Calculated properties

[r2SCAN] Ga2PdRh3 [Pmc21, #26]: ħω_p (intraband, unscreened) = 2.58 eV, lowest bare plasma energy over all polarisations = 2.17 eV, lowest plasmon energy = 19.56 eV, −ε′/ε″ (633 nm) = 0.37, opaque-surface solar absorptance α_sol = 34 %, daylight transmission at 10 nm thickness = 19 %
[r2SCAN with HSE06 band edges] podlesnoite (BaCa2C2O6F2), K_Ba (remark: further charges may be stable): acceptor ionization energy (0/-1) = 1.62 eV, trap depth E_c − E_t (0/-1) = 5.16 eV
[PET-OMAD-S (machine-learned potential)] InK2TlCl4 [P2/m, #10]: lowest zone-center optical phonon frequency (negative if imaginary) = 29.95 cm-1
[r2SCAN + spin-orbit coupling] BiLiS2 [R-3m, #166]: spin-splitting energy ΔE (VB) = 0.00 meV, spin-splitting parameter α of the valence band = 0.00 eV Å, spin-splitting energy ΔE (CB) = 0.00 meV, CB spin-splitting coefficient α = 0.00 eV Å
[PBEsol] BeSrPH [P3m1, #156]: lowest zone-center optical phonon frequency (negative if imaginary) = 195.2 cm-1
[r2SCAN+rVV10] C22H22N4NiO4 [P-1]: E_f = -0.15 eV per atom
[HSE06] Rb2NaFeO4 [C2]: calculated electronic band gap = 2.25 eV
[r2SCAN + spin-orbit coupling] spinel MgY2S4, conduction electrons: maximum PF/τ at 300 K = 4.1 ×10¹⁰ W/(m K² s), maximum PF/τ at 600 K = 15 ×10¹⁰ W/(m K² s), maximum PF/τ at 900 K = 31 ×10¹⁰ W/(m K² s)